tetragonal V₃GeSi₅ (space group I4mm) by SevenNet-l3i5 (machine-learned potential) → single-crystal elastic constant C44 97.31 GPa, VRH Poisson's ratio 0.345
rhombohedral Zr₄Pt₃NiGe₄ (space group R3m) by PET-OMat-S (machine-learned potential) → single-crystal elastic constant C44 58.80 GPa, VRH Poisson's ratio 0.310, longitudinal wave speed c_L in a polycrystal 4.898 km/s, isotropic aggregate V_S 2.572 km/s, Debye temperature (elastic) 319.7 K
trigonal ordered Cd₀.₁₂₅Hg₀.₃₇₅Zn₀.₅Te (space group P3m1) by PET-OMat-S+D3(BJ) (machine-learned potential) → single-crystal elastic constant C44 13.98 GPa, VRH Poisson's ratio 0.339, longitudinal wave speed c_L in a polycrystal 3.123 km/s, isotropic aggregate V_S 1.541 km/s, Debye temperature (elastic) 163.1 K
hexagonal CaAuBi (space group P6₃/mmc) by rev-vdW-DF2 → single-crystal elastic constant C44 14.52 GPa, VRH Poisson's ratio 0.390, longitudinal wave speed c_L in a polycrystal 2.633 km/s, isotropic aggregate V_S 1.118 km/s, Debye temperature (elastic) 124.3 K
trigonal Pt₂PdNi₃ (space group P3m1) by EAM (force field) → single-crystal elastic constant C44 52.93 GPa, VRH Poisson's ratio 0.357, longitudinal wave speed c_L in a polycrystal 4.230 km/s, isotropic aggregate V_S 1.997 km/s, Debye temperature (elastic) 284.1 K
tetragonal Cu₂SiTe₄ (space group I4̄2m) by PET-MAD-S 1.6 (machine-learned potential) → single-crystal elastic constant C44 12.78 GPa, VRH Poisson's ratio 0.371
hexagonal CaCu₃B (space group P6̄m2) by MACE-MPA-0 (machine-learned potential) → single-crystal elastic constant C44 27.16 GPa, VRH Poisson's ratio 0.305, longitudinal wave speed c_L in a polycrystal 4.547 km/s, isotropic aggregate V_S 2.407 km/s, Debye temperature (elastic) 327.7 K
tetragonal TiRu₄Al₃ (space group I4/mmm) by MACE-MPA-0 (machine-learned potential) → single-crystal elastic constant C44 106.1 GPa, VRH Poisson's ratio 0.253, longitudinal wave speed c_L in a polycrystal 6.669 km/s, isotropic aggregate V_S 3.834 km/s, Debye temperature (elastic) 527.0 K
Ba3MgO4 (space group R-3c) by rigid-ion Morse (force field) → single-crystal elastic constant C44 24.98 GPa, highest zone-center phonon frequency of the computed cell 656.9 cm⁻¹, VRH Poisson's ratio 0.282, longitudinal wave speed c_L in a polycrystal 4.246 km/s, isotropic aggregate V_S 2.340 km/s, Debye temperature (elastic) 291.3 K
MgSn4Se5 (space group R-3m) by PET-OMat-S (machine-learned potential) → single-crystal elastic constant C44 35.91 GPa, VRH Poisson's ratio 0.298, longitudinal wave speed c_L in a polycrystal 3.776 km/s, isotropic aggregate V_S 2.025 km/s, Debye temperature (elastic) 225.8 K
tetragonal NiZr₄N₅ (space group I4/m) by PET-OMat-S (machine-learned potential) → single-crystal elastic constant C44 101.7 GPa, VRH Poisson's ratio 0.314, longitudinal wave speed c_L in a polycrystal 7.098 km/s, isotropic aggregate V_S 3.693 km/s, Debye temperature (elastic) 540.3 K
tetragonal InNiSn (space group P4/nmm) by MACE-MPA-0 (machine-learned potential) → single-crystal elastic constant C44 15.58 GPa, VRH Poisson's ratio 0.346, longitudinal wave speed c_L in a polycrystal 3.565 km/s, isotropic aggregate V_S 1.729 km/s, Debye temperature (elastic) 212.4 K
hexagonal BaPd₃Ga₂ (space group P6/mmm) by MACE-MPA-0 (machine-learned potential) → single-crystal elastic constant C44 38.04 GPa, VRH Poisson's ratio 0.299, longitudinal wave speed c_L in a polycrystal 3.820 km/s, isotropic aggregate V_S 2.045 km/s, Debye temperature (elastic) 251.0 K
cubic Au₂Se (space group Pn3̄m) by DFT-PBEsol → single-crystal elastic constant C44 1.96 GPa, VRH Poisson's ratio 0.486, longitudinal wave speed c_L in a polycrystal 2.697 km/s, isotropic aggregate V_S 0.446 km/s, Debye temperature (elastic) 50.18 K
rhombohedral ordered Cd₀.₈Hg₀.₂S₀.₂Te₀.₈ (space group R3m) by PET-OMAD-S (machine-learned potential) → single-crystal elastic constant C44 11.63 GPa, VRH Poisson's ratio 0.359, longitudinal wave speed c_L in a polycrystal 3.113 km/s, isotropic aggregate V_S 1.462 km/s, Debye temperature (elastic) 153.8 K
Ce2CoNiN (space group P4/mmm) by MACE-MPA-0 (machine-learned potential) → single-crystal elastic constant C44 11.63 GPa, VRH Poisson's ratio 0.396